r2SCAN+rVV10 with HSE06 band edges run on P42/mnm tin dioxide (100) covered by I4/mmm Na4OI2 (001), coincidence cell 3 finished: band offset VBM(film) − VBM(substrate) = 2.44 eV, band offset CBM(film) − CBM(substrate) = 3.31 eV
PBEsol+DMFT run on Zr2NiSn (space group P21/m) finished: highest long-lived on-site d-electron moment in the paramagnetic (PM) phase = 0.069 μ_B, max. d-shell μ_inst = 1.063 μ_B, ratio of the quasiparticle effective mass to the band mass = 1.078
r2SCAN+rVV10 run on Rb3SiTe3 (space group C2/m) finished: formation enthalpy = -1.0 eV/atom
DD-RSH-CAM run on CaHfS3 (space group Pnma), S vacancy, site 4c at 0.47 0.25 0.62 (remark: further charges may be stable) finished: E(2+/1+) - E_VBM = 2.37 eV, E_CBM - E(2+/1+) = 0.21 eV
r2SCAN run on Fe7Ga3 (space group C2/m) finished: formation enthalpy = -0.1 eV/atom
PBEsol run on (010)-oriented Ru3Co2Cu surface (space group Amm2), 3.9 Å film finished: density of electronic states g(E) within roughly 0.2 eV on either side of the Fermi level = 1.404 states/eV per atom, DOS spin polarization near EF = -3.73 %, max. atomic spin moment ms = 1.660 μ_B
r2SCAN run on BaCeN2 (space group P63/mmc) finished: electron mass m* in the basal (ab) plane = 0.72 m0, electron effective mass along the c axis = 0.66 m0
derived from AMSET without the carriers' screening of phonons (r2SCAN's bands fitted to HSE06's, with spin-orbit coupling), and from the phonons' Boltzmann equation (r2SCAN+rVV10) run on ordered PtSn0.5Si0.5Se (space group P21), temperature: 300 finished: maximum p-type thermoelectric figure of merit at 900 K (κL scaled from 300 K) = 0.91